Computed values

[PBE] SiO2 (space group Fd-3m) (remark: doubtful): unit-cell volume (24 atoms) = 414.1 Å³
[r²SCAN] MnPt2Ti (space group Pmmm, no. 47): cell volume (4 atoms) = 59.80 Å³
[PBEsol] bcc Na: cell volume (2 atoms) = 72.55 Å³
[PBEsol] InBiO2 (space group R-3m): volume of the unit cell (hexagonal axes) = 199.9 Å³, number of atoms in the cell = 12
[r²SCAN] BaCuZn2 (space group Cmcm, no. 63): cell volume = 363.6 Å³, number of atoms in the cell = 16
[PBEsol] ilmenite-type MnSnO3 (space group R-3): volume of the conventional unit cell (hexagonal axes) = 358.3 Å³, number of atoms in the cell = 30
[r²SCAN] AlAs5B2In2 (space group Cm, no. 8): conventional cell volume (Z = 2) = 413.0 Å³
[PBE] alpha-Sn (space group Fd-3m, no. 227): unit-cell volume (8 atoms) = 297.6 Å³
[PET-MAD-S 1.6+D3(BJ) (machine-learned potential)] Nb2PtS10Sn2 (space group Cm, no. 8): volume of the unit cell (30 atoms) = 647.0 Å³
[r²SCAN] Cs3N11P6 (space group P4132, no. 213): unit cell volume = 1219 Å³, number of atoms in the cell = 80
[PBEsol] Mo7W (space group Fm-3m, no. 225): unit-cell volume = 499.9 Å³, number of formula units Z = 4
[HSEsol] SrPd2In (space group P63/mmc): unit cell volume = 184.7 Å³, number of atoms in the cell = 8
[LDA] HIV (space group P63/mmc, no. 194): unit cell volume = 128.8 Å³, number of atoms in the cell = 6
[r²SCAN] Mg4Sc5Rh (space group P4/mmm): unit cell volume (10 atoms) = 221.0 Å³, volume per atom = 22.10 Å³
[r²SCAN] Ga7N3SbAs3 (space group R3): unit cell volume (hexagonal axes) = 741.1 Å³, number of atoms in the cell = 42, volume per atom = 17.65 Å³
[PBEsol] MgSe4Zn3 (space group Pm, no. 6): conventional cell volume = 186.3 Å³, number of atoms in the cell = 8